Calculated properties

At the r2SCAN+rVV10 level, β1-Cu3Al shows a total spin moment per formula unit of 0.00 μB. According to r2SCAN meta-GGA, cubic Mg2RuSn (Fm-3m, #225) has a total spin moment per formula unit of 0.00 μB.